First-principles data

| Formula | Symmetry | Case | Method | Remark | Result |
|---|---|---|---|---|---|
| Sm(OH)2Cl | #62 | at a temperature of 300 K | r²SCAN | - | grain-interior phonon thermal conductivity parallel to c at 100 nm grain size 2.9 W/mK |
| PrCrO3 | #62 | - | r2SCAN+U | - | E_form -3.13 eV atom⁻¹ |
| InAsSe | #12 | - | r2SCAN+rVV10 | - | compression modulus 31 GPa |
| Mg2Si5N8 | Cc | - | r²SCAN | - | electron DOS effective mass 0.43 mₑ; effective density of states in the conduction band at 300 K 7.2e+18 cm^-3; gap to the next-higher conduction band 1.06 eV; hole mass 2.7 mₑ; mh* (DOS) 5.1 mₑ; effective density of states for holes at T = 300 K 2.9e+20 cm^-3 |
| CrMoO4 | #109 | - | r2SCAN+U | - | average volume per atom 10.6 Å³ per atom |
| Cr2MnSnN | P4/mmm | - | r²SCAN | - | unsigned on-site spin magnetic moment (Cr, w/ SOC) 2.66 μB; unsigned on-site spin magnetic moment (Mn, w/ SOC) 3.35 μB |
| Cs2SiSe4 | C2/m | electrons | r2SCAN with spin–orbit coupling | - | Seebeck coefficient α for a doping density of 1e+18/cm³ at 900 K -704 μV/K; Seebeck coefficient α for a doping density of 1e+19/cm³ at 900 K -506 μV/K; Seebeck coefficient α for a doping density of 1e+20/cm³ at 900 K -307 μV/K; Seebeck coefficient α for a doping density of 1e+21/cm³ at 900 K -105 μV/K |
| 2H-WSe2 | #194 | complex of a W vacancy defect and the H interstitial | HSE | another spin is within 0.1 eV | total magnetisation (charge state +1) 0 μB; total magnetisation (charge state 0) 1 μB; total magnetisation (charge state -1) 0 μB |
| La6SiAs2Te3 | #12 | - | r2SCAN+rVV10 | - | average volume per atom 31.8 Å³ per atom |
| PbSn2GeTe4 | #10 | - | r2SCAN+rVV10 | - | average volume per atom 31.0 Å³ per atom |
| FrNiInF6 | #74 | - | r2SCAN+U | - | electron DOS effective mass 0.54 mₑ; effective density of states in the conduction band at 300 K 9.9e+18 cm^-3; energy offset of the next same-spin conduction band 1.21 eV; hole mass 5.3 mₑ; mh* (DOS) 12 mₑ; effective density of states for holes at T = 300 K 1.1e+21 cm^-3 |
| Y4AgS2 | Cmcm | - | r²SCAN | - | interband ε2 at 3 eV 6.6; interband ε2 at 5 eV 5.8 |
| MoO3 | #33 | substitutional S on the O site, 4a site (0.2, 0.29, 0.46), most favorable growth conditions for the defect | r2SCAN with HSE06 band edges | further charges may be stable | E_f(q = +4, EF = E_VBM) -6.11 eV; E_f(q = +3, EF = E_VBM) -3.59 eV; E_f(q = +2, EF = E_VBM) -1.38 eV; E_f(q = +1, EF = E_VBM) 1.19 eV; E_f(q = 0, EF = E_VBM) 3.53 eV; E_f(q = -1, EF = E_VBM) 6.83 eV |
| LaAgSi2 | Cmcm | - | r²SCAN | - | E_form -0.58 eV atom⁻¹ |
| Rb2NaRhI4Br2 | #12 | - | HSE | - | calculated band-gap energy 2.26 eV |
| P63/mmc Sr(10-11) on I4/mmm K2MgH4(001) | - | - | r2SCAN+rVV10 | - | minimum interfacial distance 2.80 Å; dipole-induced potential shift at the interface 1.67 eV |